We ran DFT (PBEsol) on Co<sub>2</sub>WAl<sub>2</sub> intermetallic (I4/mmm, tetragonal) and found that its volume of the conventional unit cell is 132.4 Å³ and its number of atoms in the cell is 10.
We ran r2SCAN meta-GGA on Al2S3 (Cc) and found that its cell volume (20 atoms) is 435.2 Å³.
We ran HISS on Nb<sub>2</sub>TiVO<sub>8</sub> (niobium titanium vanadium oxide) (Cmmm, orthorhombic) and found that its unit cell volume (Z = 2) is 260.9 Å³.
When InGaNAs (P3m1) is calculated with r2SCAN meta-GGA, the conventional cell volume (12 atoms) is 227.9 Å³.
When WRu<sub>3</sub>O<sub>8</sub> (tungsten ruthenium oxide) (Immm, orthorhombic) is calculated with PET-OMat-S (machine-learned potential), the unit cell volume is 265.5 Å³, the number of atoms in the cell is 24 and the volume per atom is 11.06 Å³.
When Sc3CuIn2 (P4/mmm) is calculated with r2SCAN meta-GGA, the unit-cell volume is 123.3 Å³ and the number of atoms in the cell is 6.
We ran r2SCAN meta-GGA on EuRhF<sub>6</sub> (europium rhodium fluoride) (Fm-3m, cubic) and found that its unit-cell volume is 594.2 Å³, its number of formula units Z is 4 and its volume per atom is 18.57 Å³.
We ran r²SCAN+D3(BJ) on NbTe<sub>2</sub>Se (Pm, monoclinic) and found that its volume of the conventional unit cell (8 atoms) is 204.8 Å³.
We ran OFR2 on Ti<sub>2</sub>GaSb<sub>3</sub> (titanium gallium antimonide) (P-4m2, tetragonal) and found that its volume of the unit cell (Z = 1) is 119.5 Å³.
When CsAlS<sub>2</sub> (cesium aluminum sulfide) (C2/c, monoclinic) is calculated with r2SCAN meta-GGA, the unit cell volume is 1812 Å³ and the number of formula units Z is 16.
We ran r2SCAN meta-GGA on MgZn<sub>2</sub>Te<sub>3</sub> (magnesium zinc telluride) (C222<sub>1</sub>, orthorhombic) and found that its unit cell volume is 726.4 Å³ and its number of formula units Z is 4.
When Ge<sub>4</sub>S<sub>2</sub>SeTe (Cm, monoclinic) is calculated with r2SCAN meta-GGA (remark: doubtful: it relaxed to a cell whose proportions differ from the given one's by over 8%), the conventional cell volume is 386.8 Å³ and the number of atoms in the cell is 16.